RbNaAgSb [No. 11] by r2SCAN+rVV10 => energy separation ΔE to the next valence band 0.11 eV
BaZn3Al [No. 107] by DFT (r2SCAN) => cell volume per atom 22.4 Å³/atom